compound & symmetry & theory & result \\
\hline
delta-yttrium(II) hydride & Fm$\bar{3}$m & r2SCAN & unit-cell volume 140.7 Å³; number of atoms in the cell 12 \\
hexagonal niobium diboride & - & r2SCAN & unit cell volume 27.69 Å³; number of atoms in the cell 3; volume per atom 9.231 Å³ \\
B1 Hf4 P3 & Pm$\bar{3}$m & vdW-DF3-opt1 & volume of the unit cell (8 atoms) 133.4 Å³ \\
quartz (silicon dioxide) & P3$_1$21 & PBE+D3(BJ) & volume of the conventional unit cell 113.4 Å³; number of atoms in the cell 9 \\
rhombohedral AlLaO3 & R-3c & PBEsol & cell volume V (hexagonal axes) 323.7 Å³; number of atoms in the cell 30; volume per atom 10.79 Å³ \\
zinc-blende aluminium arsenide & F$\bar{4}$3m & HSE06 & volume of the conventional unit cell 183.7 Å³; number of atoms in the cell 8 \\
I6 In1 Na2 Sb1 & R3 & r²SCAN+D3(BJ) & cell volume V (hexagonal axes, Z = 3) 1196 Å³ \\
Np2 S1 Se4 & P2$_1$/m & r2SCAN & cell volume V (Z = 2) 324.8 Å³; volume per atom 23.20 Å³ \\
Zn2SiO4-V & Imma & r2SCAN & unit cell volume (56 atoms) 553.3 Å³; volume per atom 9.881 Å³ \\
ZnGa2Se2 & R-3m & LDA & unit cell volume (hexagonal axes, Z = 3) 362.2 Å³ \\
lead dihydroxide & Pna2$_1$ & r²SCAN+rVV10 & cell volume V (20 atoms) 243.4 Å³ \\
intermetallic Ta$_3$Ru$_3$Pd$_2$ & Pmmm & PET-OMat-S (machine-learned potential) & unit cell volume 125.0 Å³; number of atoms in the cell 8 \\
Pd2NiGa & Fmmm & r2SCAN & cell volume V 432.0 Å³; number of atoms in the cell 32; volume per atom 13.50 Å³ \\
strontium magnesium antimonide SrMg$_2$Sb$_2$ & P$\bar{3}$m1 & r²SCAN+rVV10 & cell volume V (5 atoms) 150.2 Å³ \\
intermetallic YOs & P6$_3$/mmc & r2SCAN & volume of the conventional unit cell 93.89 Å³; number of atoms in the cell 4 \\
BaZrSe3 & Cmcm & r²SCAN+rVV10 & unit cell volume 548.6 Å³; number of atoms in the cell 20 \\